Simulation summary

When Hf2GeC (P63/mmc) is calculated with the bands' velocities (r2SCAN, with PBEsol's spin-orbit correction), the ω_p (r2SCAN + SOC correction, if any) is 4.80 eV. When HfTaB4 (P6/mmm) is calculated with the bands' velocities (r2SCAN, with PBEsol's spin-orbit correction), the ω_p (r2SCAN + SOC correction, if any) is 7.35 eV.